{"formula": "MnTi3O6", "sg": "I41/amd", "xc": "r2SCAN meta-GGA", "unit cell volume (80 atoms) [Å³]": 925.6, "volume per atom [Å³]": 11.57}
{"formula": "AgNb2Se4", "sg": "P3m1", "xc": "r²SCAN+rVV10", "unit cell volume [Å³]": 149.2, "number of formula units Z": 1}
{"formula": "rhombohedral NdAl3C3", "sg": "R3m", "xc": "r²SCAN+rVV10", "unit cell volume (hexagonal axes, Z = 3) [Å³]": 276.6}
{"formula": "rhombohedral La4N3", "sg": "R-3m", "xc": "r²SCAN+rVV10", "unit cell volume (hexagonal axes) [Å³]": 456.5, "number of atoms in the cell": 21}
{"formula": "HfSiO4", "sg": "Fmmm", "xc": "r2SCAN meta-GGA", "unit cell volume (Z = 8) [Å³]": 1121}
{"formula": "hexagonal CaNb2AlC2", "sg": "P6_3/mmc", "xc": "r2SCAN meta-GGA", "unit cell volume (Z = 2) [Å³]": 182.8, "volume per atom [Å³]": 15.23}
{"formula": "tetragonal Ga3B2N5", "sg": "I-4m2", "xc": "TPSS", "unit cell volume (Z = 2) [Å³]": 182.3}
{"formula": "hexagonal Pd2Ge", "sg": "P6_3/mmc", "xc": "DFT (PBE)", "unit cell volume [Å³]": 93.21, "number of atoms in the cell": 6}
{"formula": "tetragonal Sc2Ga3", "sg": "P4/m", "xc": "r2SCAN meta-GGA", "unit cell volume (10 atoms) [Å³]": 182.6, "volume per atom [Å³]": 18.26}
{"formula": "tetragonal HfInN2", "sg": "P4/mmm", "xc": "TM", "unit cell volume [Å³]": 49.23, "number of formula units Z": 1, "volume per atom [Å³]": 12.31}
{"formula": "tetragonal Mn5Fe2Co7", "sg": "P4/mmm", "xc": "PET-OMat-S (machine-learned potential)", "unit cell volume (14 atoms) [Å³]": 162.6}
{"formula": "trigonal YScCSe", "sg": "P-3m1", "xc": "DFT (PBEsol)", "unit cell volume [Å³]": 141.9, "number of atoms in the cell": 8}
{"formula": "3R-MoS2", "sg": "R3m", "xc": "PET-OMAD-S+D3(BJ) (machine-learned potential)", "unit cell volume (hexagonal axes, Z = 3) [Å³]": 145.5}
{"formula": "hexagonal Cs2HfCl6", "sg": "P6_3mc", "xc": "r2SCAN meta-GGA", "unit cell volume (Z = 2) [Å³]": 569.2}
{"formula": "tetragonal BaFeRhAs2", "sg": "I-4m2", "xc": "DFT (PBEsol)", "unit cell volume [Å³]": 198.7, "number of formula units Z": 2, "volume per atom [Å³]": 19.87}
{"formula": "orthorhombic BaLaCuTe3", "sg": "Cmcm", "xc": "HSEsol", "unit cell volume [Å³]": 781.4, "number of formula units Z": 4}